When MgTi2Au (P42/mmc) is calculated with DFT-r2SCAN (remark: the magnetic order is undecided), the magnetic moment is 0.0 μB/atom.
We ran r2SCAN+U on CoCuPbF6 (C2/c, No. 15) and found that its magnetic moment is 0.0 μB/atom.
When TiNi2Si2O8 (P21, No. 4) is calculated with r2SCAN+U, the magnetic moment is 0.0 μB/atom.
We ran DFT-r2SCAN on V5Mn2Zn3 (P4/mmm) and found that its magnetic moment is 0.2 μB/atom.
We ran DFT-r2SCAN on Cr3ScMg2S8 (R-3m, No. 166) (remark: the magnetic order is undecided) and found that its magnetic moment is 0.6 μB/atom.
We ran DFT-r2SCAN on TiCuBaSe3 (Cmcm, No. 63) and found that its magnetic moment is 0.2 μB/atom.
When Y2Ge (Cmcm) is calculated with DFT-r2SCAN, the magnetic moment is 0.0 μB/atom.
We ran r2SCANh on Mn3B4 (Immm) and found that its magnetic moment is 1.1 μB/atom.
We ran DFT-r2SCAN on CuFeYGe2 (I-4m2, No. 119) and found that its magnetic moment is 0.0 μB/atom.
We ran DFT-r2SCAN on Nb3Gd12PO28 (C2/m, No. 12) (remark: the magnetic order is undecided) and found that its magnetic moment is 0.6 μB/atom.
We ran r2SCAN+U on MoY3O6 (R-3, No. 148) and found that its magnetic moment is 0.0 μB/atom.
When NaV3O7 (P1) is calculated with DFT-HSE06, the magnetic moment is 0.0 μB/atom.
When TiMnRh4Zn2 (P4/mmm) is calculated with DFT-r2SCAN, the magnetic moment is 0.0 μB/atom.
When garnet-type Y2Sr3Ge3O12 is calculated with DFT-r2SCAN, the magnetic moment is 0.0 μB/atom.
We ran DFT-r2SCAN on ZnRu5Si4 (R-3m, No. 166) and found that its magnetic moment is 0.0 μB/atom.
When MgSbTe (P4/mmm) is calculated with r2SCAN+rVV10, the magnetic moment is 0.0 μB/atom.